Computed values

GGA-PBE predicts that TbNi2Sn2 in P21/m has a cell volume (Z = 2) of 196.0 Å³. r2SCAN meta-GGA predicts that Co2MnZn2 in R-3m has a cell volume (hexagonal axes, Z = 3) of 183.6 Å³ and a volume per atom of 12.24 Å³. r2SCAN+U predicts that AlCu3O6 in C2/m has a cell volume (20 atoms) of 194.6 Å³ and a volume per atom of 9.730 Å³. PBE+D3 predicts that Ti2Ag in I4/mmm has a cell volume of 99.06 Å³ and a number of formula units Z of 2. BLYP predicts that Mo2NiRu in P4/mmm has a cell volume (4 atoms) of 58.38 Å³. MACE-MPA-0 (machine-learned potential) predicts that AgBGeO4 in I-4 has a cell volume (Z = 2) of 174.5 Å³. r2SCAN meta-GGA gives IrSnYb in P-62m a cell volume of 187.5 Å³, a number of formula units Z of 3 and a volume per atom of 20.83 Å³. r2SCAN meta-GGA gives Ba4Ga4AlSi3 in I-42m a cell volume (Z = 2) of 667.5 Å³.